Computed values

SiSn in Pmna
functional: DFT (PBEsol)
volume per atom: 26.3 Å3/atom

Eu2(CN2)Br2 in C2/m
functional: r2SCAN meta-GGA
effective mass of holes at 2° to the a-axis: 8.8 m0
hole effective mass along [010]: 26 m0

cubic diamond (C), carbon self-interstitial paired with substitutional aluminum (C_i–Al_C)
functional: r2SCAN meta-GGA
remark: Al_C–C_i(+3) has rearranged away from the named sites; Al_C–C_i(+3) may not be converged; Al_C–C_i(+2) has rearranged away from the named sites
E(3+/2+) - E_VBM: 0.12 eV

F-43m BeSe(110)/I-42d CuGaS2(110) interface, lattice match 2
functional: r²SCAN+rVV10
remark: this method missed its lab check
VBO (film − the substrate): -0.85 eV
CBO (film − the substrate): 0.80 eV